Crystal & Case & Theory & Donor level below the CBM (DD-RSH-CAM) [eV] & Defect acceptor level above the VBM (DD-RSH-CAM) [eV] & Distance of the deepest charge transition level from the closer band edge, calculated with DD-RSH-CAM [eV] \\
\hline
antifluorite magnesium methanide & C-on-Mg antisite (CMg) & the study of a defect in DD-RSH-CAM (with r2SCAN's lattice and size correction) & 0.92 & 1.53 & 0.63 \\